First-principles data

According to r2SCAN+U, Co2BaO4 (C2, monoclinic) has a unit cell volume (Z = 4) of 438.2 Å³.
At the PET-OMat-S (machine-learned potential) level, Co3RhPd (Cmmm, orthorhombic) shows a unit-cell volume (20 atoms) of 250.2 Å³.
At the DFT (PBEsol) level, Mg3S2Se (Cm, monoclinic) shows a unit cell volume (24 atoms) of 568.0 Å³.
According to r2SCAN+U, Co3La4O9 (Pnma, orthorhombic) has a conventional cell volume (Z = 4) of 885.8 Å³.
At the OFR2 level, Ir4NbTa3La2 (C222, orthorhombic) shows a cell volume of 418.4 Å³, a number of formula units Z of 2 and a volume per atom of 20.92 Å³.
At the DFT (PBEsol) level, Ru2ZnAl3 (Cmmm) shows a conventional cell volume of 161.6 Å³ and a number of formula units Z of 2.
At the PET-OMat-S (machine-learned potential) level, Au5Ba2Sb2As (P-4m2, tetragonal) shows a volume of the unit cell of 269.6 Å³ and a number of atoms in the cell of 10.
According to PET-MAD-S 1.6 (machine-learned potential), NbZr3N4 (Pm-3m, cubic) has a cell volume V (Z = 1) of 94.78 Å³ and a volume per atom of 11.85 Å³.